Calculations on Ag3TiF9 [Cc] with r²SCAN yield a mean Bader basin volume (Ag) of 18.3 Å³, a mean Bader basin volume (Ti) of 6.5 Å³ and a mean Bader basin volume (F) of 14.5 Å³. Calculations on TlAlPAs [R3m] with SevenNet-l3i5 (machine-learned potential) yield a lowest optical phonon at the zone centre (negative if imaginary) of 36.28 cm⁻¹.